When rhombohedral Hf3CN (space group #160) is calculated with r2SCAN+rVV10, the unit cell volume (hexagonal axes, 15 atoms) is 213.9 Å³.